PET-OMat-S (machine-learned potential) gives BiSn2Sr4SbP4 (I4mm) a unit-cell volume (Z = 2) of 713.5 Å³. PBEsol gives AgZn2Al3 (P2/m) a unit-cell volume of 94.22 Å³ and a number of formula units Z of 1.